Calculated properties

| Crystal | Space group | Functional | Result |
|---|---|---|---|
| Ta2Nb4W | P-1 | r²SCAN | Ta 5d contribution to N(EF) in states per eV per Ta atom 1.07; Nb 4d contribution to N(EF) in states per eV per Nb atom 1.00; W 5d contribution to N(EF) in states per eV per W atom 0.66 |
| BaZr2F11 | Ibam | r²SCAN | Ba 5d contribution to N(EF) in states per eV per Ba atom 0.024; Zr 4d contribution to N(EF) in states per eV per Zr atom 0.006; F 2p contribution to N(EF) in states per eV per F atom 0.95 |
| CaAg2Al | R-3m | r²SCAN | Ca 3d contribution to N(EF) in states per eV per Ca atom 0.33; Ag 4d contribution to N(EF) in states per eV per Ag atom 0.054; Al 3p contribution to N(EF) in states per eV per Al atom 0.72 |
| La3Zn4In2 | C2/m | r²SCAN | La 5d contribution to N(EF) in states per eV per La atom 1.00; La 4f contribution to N(EF) in states per eV per La atom 0.076; Zn 3d contribution to N(EF) in states per eV per Zn atom 0.010; In 5s contribution to N(EF) in states per eV per In atom 0.011; In 5p contribution to N(EF) in states per eV per In atom 0.35 |
| MgCo2Ga | P4/mmm | r²SCAN | Co 3d contribution to N(EF) in states per eV per Co atom 0.73; Ga 4s contribution to N(EF) in states per eV per Ga atom 0.016; Ga 4p contribution to N(EF) in states per eV per Ga atom 0.17 |
| Y2Zn5Ga3 | Ibam | r²SCAN | Y 4d contribution to N(EF) in states per eV per Y atom 0.72; Zn 3d contribution to N(EF) in states per eV per Zn atom 0.012; Ga 4s contribution to N(EF) in states per eV per Ga atom 0.024; Ga 4p contribution to N(EF) in states per eV per Ga atom 0.30 |
| Pd12GaSb3 | P4/mmm | r²SCAN | Pd 4d contribution to N(EF) in states per eV per Pd atom 0.34; Ga 4s contribution to N(EF) in states per eV per Ga atom 0.040; Ga 4p contribution to N(EF) in states per eV per Ga atom 0.17; Sb 5s contribution to N(EF) in states per eV per Sb atom 0.045; Sb 5p contribution to N(EF) in states per eV per Sb atom 0.67 |
| RhPd3Sb2 | C2/m | r²SCAN | Rh 4d contribution to N(EF) in states per eV per Rh atom 1.02; Pd 4d contribution to N(EF) in states per eV per Pd atom 0.42; Sb 5s contribution to N(EF) in states per eV per Sb atom 0.054; Sb 5p contribution to N(EF) in states per eV per Sb atom 0.50 |
| BaRhIrAs2 | I-4m2 | r²SCAN | Ba 5d contribution to N(EF) in states per eV per Ba atom 0.70; Rh 4d contribution to N(EF) in states per eV per Rh atom 0.44; Ir 5d contribution to N(EF) in states per eV per Ir atom 0.46; As 4s contribution to N(EF) in states per eV per As atom 0.038; As 4p contribution to N(EF) in states per eV per As atom 0.34 |
| Y5MgPd6 | Immm | r²SCAN | Y 4d contribution to N(EF) in states per eV per Y atom 0.70; Pd 4d contribution to N(EF) in states per eV per Pd atom 0.16 |
| Sr2Pd5P2 | P4/mmm | r²SCAN | Sr 4d contribution to N(EF) in states per eV per Sr atom 0.25; Pd 4d contribution to N(EF) in states per eV per Pd atom 0.25; P 3p contribution to N(EF) in states per eV per P atom 0.37 |
| SrNi4Ge4 | I4/m | r²SCAN | Sr 4d contribution to N(EF) in states per eV per Sr atom 0.23; Ni 3d contribution to N(EF) in states per eV per Ni atom 0.13; Ge 4s contribution to N(EF) in states per eV per Ge atom 0.014; Ge 4p contribution to N(EF) in states per eV per Ge atom 0.12 |
| NiRhO4 | Cmmm | r²SCAN+U | Ni 3d contribution to N(EF) in states per eV per Ni atom 0.29; Rh 4d contribution to N(EF) in states per eV per Rh atom 0.74; O 2p contribution to N(EF) in states per eV per O atom 0.37 |
| TaSe4At | P-1 | r²SCAN+rVV10 | Ta 5d contribution to N(EF) in states per eV per Ta atom 0.21; Se 4p contribution to N(EF) in states per eV per Se atom 0.16; At 6p contribution to N(EF) in states per eV per At atom 0.54 |
| Hf3Pd2CuAl3 | P-62m | r²SCAN | Hf 5d contribution to N(EF) in states per eV per Hf atom 0.71; Pd 4d contribution to N(EF) in states per eV per Pd atom 0.21; Cu 3d contribution to N(EF) in states per eV per Cu atom 0.095; Al 3p contribution to N(EF) in states per eV per Al atom 0.18 |
| BaC8 | Fddd | r²SCAN | Ba 5d contribution to N(EF) in states per eV per Ba atom 0.35; C 2p contribution to N(EF) in states per eV per C atom 0.14 |
| TaMnNi | Imma | r²SCAN | Ta 5d contribution to N(EF) in states per eV per Ta atom 1.29; Mn 3d contribution to N(EF) in states per eV per Mn atom 0.67; Ni 3d contribution to N(EF) in states per eV per Ni atom 0.84 |
| LiBa2Pb6 | Fm-3m | r²SCAN | Ba 5d contribution to N(EF) in states per eV per Ba atom 0.31; Pb 6s contribution to N(EF) in states per eV per Pb atom 0.022; Pb 6p contribution to N(EF) in states per eV per Pb atom 0.30 |
| La4PN2 | Cmcm | r²SCAN | La 5d contribution to N(EF) in states per eV per La atom 0.67; La 4f contribution to N(EF) in states per eV per La atom 0.076; P 3p contribution to N(EF) in states per eV per P atom 0.057; N 2p contribution to N(EF) in states per eV per N atom 0.065 |
| NbCrMnAl | F-43m | r²SCAN | Nb 4d contribution to N(EF) in states per eV per Nb atom 0.010; Cr 3d contribution to N(EF) in states per eV per Cr atom 0.012; Mn 3d contribution to N(EF) in states per eV per Mn atom 0.067; Al 3p contribution to N(EF) in states per eV per Al atom 0.003 |
| Ba3Pd2Bi4 | C2/m | r²SCAN+rVV10 | Ba 5d contribution to N(EF) in states per eV per Ba atom 0.12; Pd 4d contribution to N(EF) in states per eV per Pd atom 0.13; Bi 6s contribution to N(EF) in states per eV per Bi atom 0.010; Bi 6p contribution to N(EF) in states per eV per Bi atom 0.24 |
| Ba4RhGa3 | Pmm2 | r²SCAN | Ba 5d contribution to N(EF) in states per eV per Ba atom 0.66; Rh 4d contribution to N(EF) in states per eV per Rh atom 0.44; Ga 4s contribution to N(EF) in states per eV per Ga atom 0.024; Ga 4p contribution to N(EF) in states per eV per Ga atom 0.79 |
| NbPd2Pt5 | I4/mmm | r²SCAN | Nb 4d contribution to N(EF) in states per eV per Nb atom 0.46; Pd 4d contribution to N(EF) in states per eV per Pd atom 1.08; Pt 5d contribution to N(EF) in states per eV per Pt atom 0.94 |
| Ba3Sr6Mg | P21/m | r²SCAN | Ba 5d contribution to N(EF) in states per eV per Ba atom 0.63; Sr 4d contribution to N(EF) in states per eV per Sr atom 0.59 |
| HfTa2Sn | P2_1/m | r²SCAN | Hf 5d contribution to N(EF) in states per eV per Hf atom 0.70; Ta 5d contribution to N(EF) in states per eV per Ta atom 0.66; Sn 5s contribution to N(EF) in states per eV per Sn atom 0.008; Sn 5p contribution to N(EF) in states per eV per Sn atom 0.10 |
| Ba8SrIn2 | Imm2 | r²SCAN | Ba 5d contribution to N(EF) in states per eV per Ba atom 0.63; Sr 4d contribution to N(EF) in states per eV per Sr atom 0.55; In 5s contribution to N(EF) in states per eV per In atom 0.018; In 5p contribution to N(EF) in states per eV per In atom 0.58 |
| Sr2MgGa3Ge4 | P-4m2 | r²SCAN | Sr 4d contribution to N(EF) in states per eV per Sr atom 0.16; Ga 4s contribution to N(EF) in states per eV per Ga atom 0.10; Ga 4p contribution to N(EF) in states per eV per Ga atom 0.19; Ge 4s contribution to N(EF) in states per eV per Ge atom 0.060; Ge 4p contribution to N(EF) in states per eV per Ge atom 0.22 |
| Y2ScRu | Imm2 | r²SCAN | Y 4d contribution to N(EF) in states per eV per Y atom 0.88; Sc 3d contribution to N(EF) in states per eV per Sc atom 0.91; Ru 4d contribution to N(EF) in states per eV per Ru atom 0.26 |
| Ca2Cu2Al | C2/c | r²SCAN | Ca 3d contribution to N(EF) in states per eV per Ca atom 0.54; Cu 3d contribution to N(EF) in states per eV per Cu atom 0.13; Al 3p contribution to N(EF) in states per eV per Al atom 1.13 |
| MoFe4Ni | F-43m | r²SCAN | Mo 4d contribution to N(EF) in states per eV per Mo atom 0.59; Fe 3d contribution to N(EF) in states per eV per Fe atom 0.77; Ni 3d contribution to N(EF) in states per eV per Ni atom 0.77 |
| La3InC | Pm-3m | r²SCAN | La 5d contribution to N(EF) in states per eV per La atom 0.43; La 4f contribution to N(EF) in states per eV per La atom 0.075; In 5s contribution to N(EF) in states per eV per In atom 0.007; In 5p contribution to N(EF) in states per eV per In atom 0.62; C 2p contribution to N(EF) in states per eV per C atom 0.47 |
| NiIr2O6 | P42/mnm | r²SCAN+U | Ni 3d contribution to N(EF) in states per eV per Ni atom 0.18; Ir 5d contribution to N(EF) in states per eV per Ir atom 0.55; O 2p contribution to N(EF) in states per eV per O atom 0.21 |